formula  space group  system  method  remark  result
Ba4Zn2Al3  C2/m  -  DFT (r2SCAN)  -  formation energy -0.21 eV per atom
Na0.5K0.5TaO3/LaSc0.5Ga0.5O3 on a (001) Na0.5K0.5TaO3 substrate  -  -  a dielectric-dependent hybrid + spin-orbit coupling  -  valence-band offset (first layer minus the second layer) -0.192 eV; calculated band gap of the first layer 3.946 eV; calculated band gap of the second layer 6.643 eV
GaOsO4  Cmmm  -  DFT (r2SCAN)  -  formation energy -1.46 eV per atom
glassy Ge20Se59Te21  -  -  r2SCAN+rVV10  a learned potential made the glass; this method failed its lab check; its conductivities tend to be low  thermal conductivity at 600 K from Allen-Feldman theory 0.133 W/mK
YMgAu  P-62m  -  DFT (r2SCAN)  -  DOS at E_F 0.70 per eV per atom
Mg3Nb2O8  R-3m  -  DFT (PBEsol)  -  polycrystalline shear modulus in the Voigt-Reuss-Hill approximation 56.14 GPa; VRH-averaged elastic modulus E 144.9 GPa; second-order elastic constant C11 190.1 GPa; second-order elastic constant C12 70.01 GPa; second-order elastic constant C13 75.92 GPa
C7H3N2NaO6  P3_121  -  r2SCAN+rVV10  -  upper limit of the phonon spectrum 3247 cm⁻¹; average phonon wavenumber 846 cm⁻¹; first-moment Debye temperature 1623 K; width of the largest phonon bandgap 1545 cm⁻¹; ZPE 157.4 meV atom⁻¹; c_v at 298 K 0.965 J/g·K
SrMg2As2  P-3m1  As vacancy  DD-RSH-CAM  further charges may be stable  trap level E_t − E_v (2+/3+) 0.01 eV; trap depth E_c − E_t (2+/3+) 2.14 eV; trap level E_t − E_v (+/2+) 0.48 eV; trap depth E_c − E_t (+/2+) 1.67 eV; trap level E_t − E_v (0/+) 2.11 eV; trap depth E_c − E_t (0/+) 0.03 eV